First-principles data

Formula  Space group  Method  Remark  Result
thallium(I) fluoride-I  -  rev-vdW-DF2  -  unit cell volume 87.44 Å³; number of atoms in the cell 4
Pd2AgAl  P4/mmm  PBEsol  -  unit cell volume (4 atoms) 58.96 Å³; volume per atom 14.74 Å³
silicon phosphide (SiP)  R3m  PET-MAD-S 1.6+D3(BJ) (machine-learned potential)  -  unit cell volume (hexagonal axes, Z = 6) 242.9 Å³; volume per atom 20.24 Å³
K4V7SbO20  Pc  r2SCAN+U  -  unit cell volume (Z = 2) 960.6 Å³; volume per atom 15.01 Å³
K3SnGe2Br9  P-3m1  r2SCAN+rVV10  -  unit cell volume (15 atoms) 512.4 Å³
Ba2B2O5  P-1  r²SCAN  -  unit cell volume 283.7 Å³; number of formula units Z 2
niobium pentafluoride (NbF5)  C2/m  r²SCAN  -  unit cell volume (Z = 8) 689.8 Å³
Zr8NiPdGa2  P422  r²SCAN  -  unit cell volume (Z = 1) 238.4 Å³; volume per atom 19.87 Å³
RuCoPtNi  Pmm2  PBEsol  -  unit cell volume 49.15 Å³; number of formula units Z 1
cristobalite-like germanium diselenide  I-42d  r2SCAN+rVV10  -  unit cell volume (12 atoms) 323.5 Å³
LiAlGe  F-43m  PET-OMAD-S (machine-learned potential)  -  unit cell volume (Z = 4) 211.3 Å³
Ru2Ir3Ag  P4/mmm  PBEsol  -  unit cell volume 85.38 Å³; number of atoms in the cell 6
W5MoSi2  P-4m2  PET-MAD-S 1.6 (machine-learned potential)  -  unit cell volume 118.4 Å³; number of atoms in the cell 8
VAu2  Immm  r²SCAN  not the ground state; doubtful: it relaxed to a cell whose proportions differ from the given one's by over 8%  unit cell volume (6 atoms) 100.2 Å³
SnSiGe2  P3m1  PET-OMAD-S (machine-learned potential)  -  unit cell volume 99.43 Å³; number of formula units Z 1; volume per atom 24.86 Å³
Bi7AsS12  Pm  PET-OMAD-S+D3(BJ) (machine-learned potential)  -  unit cell volume (Z = 1) 451.3 Å³; volume per atom 22.56 Å³
BaSn3As3  R-3  r2SCAN+rVV10  -  unit cell volume (hexagonal axes, Z = 6) 1289 Å³
AgScS2  R3m  r2SCAN+rVV10  -  unit cell volume (hexagonal axes) 246.8 Å³; number of formula units Z 3; volume per atom 20.57 Å³
Rb2AuSbS4  Pbcm  r2SCAN+rVV10  -  unit cell volume (Z = 4) 961.9 Å³
wurtzite MgTe  P63mc  PBE+D3  -  unit cell volume (4 atoms) 131.9 Å³
BeAl2TiO6  Pnma  r²SCAN  -  unit cell volume (40 atoms) 351.2 Å³
Hf4Zr2C3N3  C2/m  MACE-MPA-0 (machine-learned potential)  -  unit cell volume (Z = 2) 294.4 Å³
SrAlSiN3  Cc  r²SCAN  -  unit cell volume (Z = 4) 293.3 Å³; volume per atom 12.22 Å³
MnO2  P-31m  r2SCAN+U  -  unit cell volume (9 atoms) 81.36 Å³